First-principles data

* TaN(10-11) [P-6m2] on a monoclinic YTaO4(010) substrate: r2SCAN+rVV10 with HSE06 band edges (remark: this method failed a lab check: a barrier's change between two metals on one substrate) φ_Bn 0.35 eV, φ_Bp 5.28 eV
* LaVAl2 [R-3m], no spin: r2SCAN E_f -0.2 eV atom⁻¹
* ZrSnTe4 [Cmc21, No. 36]: r2SCAN+rVV10 shifted to the HSE06 gap calculated absorption onset relative to the band gap 0.46 eV, direct absorption onset at α = 10 μm⁻¹ 1.50 eV, direct-transition absorption coefficient α(589 nm) 20 per μm, theoretical maximum power conversion efficiency of a 0.5 μm thick solar cell from direct absorption 14.3 %
* FeCoGe2 [P21, No. 4]: r2SCAN theoretical density 8.67 g/cc, decomposition energy ΔE_d (compound minus competing phases) 151 meV/atom, cohesive energy E_c 4.25 eV atom⁻¹, Fermi-level density of states 0.43 per eV per atom
* Mg9In4 [I4/m, No. 87]: r2SCAN In 5s partial density of states at the Fermi level per eV per In atom 0.093, In 5p partial density of states at the Fermi level per eV per In atom 0.47
* Ca2InSn3 [Cmmm]: r2SCAN ρλ figure of merit along the worst transport axis 19.0 ×10⁻¹⁶ Ω m²
* Zr4RuAlN2 [P-6m2, No. 187]: PBEsol room-temperature resistivity 53 uOhm cm
* K4ZnBi2 [R-3m, No. 166]: SCAN0 calculated VBM–CBM gap 1.6 eV
* cubic ZnGa2O4(100) with an orthorhombic FeP2(101) overlayer: r2SCAN+rVV10 shortest nearest-neighbour distance across the interface 1.65 Å, interface dipole potential -0.54 eV
* Fm-3m YSe(100) on P-3m1 CaCd2P2(10-11): r2SCAN+rVV10 with HSE06 band edges (remark: this method failed a lab check: a barrier's change between two metals on one substrate) φ_Bn 0.101 eV, φ_Bp 1.52 eV
* La6CTe5 [C2/m]: r2SCAN+rVV10 C46 19.0 GPa
* Cs6Ta3Ni3Zn4As10 [P-4m2]: r2SCAN+rVV10 exfoliation energy per unit area 9.4 meV/Å^2